* La2SnI2 (P-3m1): r2SCAN+rVV10 closest La–Sn contact distance 3.22 Å, closest La–I contact distance 3.31 Å
* La2FeRhGe4 (Amm2): r²SCAN closest Fe–Ge contact distance 2.43 Å, closest Rh–Ge contact distance 2.44 Å, Ge–Ge nearest-neighbor distance 2.51 Å, closest La–Ge contact distance 3.26 Å
* Hf8C3N4 (C2/m): r²SCAN closest Hf–N contact distance 2.24 Å, closest Hf–C contact distance 2.27 Å
* CmBr2Cl6 (P-1): r2SCAN+rVV10 closest Br–Cl contact distance 2.23 Å, minimum Cm–Cl interatomic distance 2.56 Å, Cl–Cl nearest-neighbor distance 2.65 Å